r²SCAN+rVV10 with HSE06 band edges run on Pnma LaYO3(110) with a Pmc21 AlInN2(100) [wurtzite (11-20)] overlayer finished: valence band discontinuity ΔE_v (positive if higher in AlInN2) = 1.26 eV, conduction band discontinuity ΔE_c (positive if higher in AlInN2) = -2.58 eV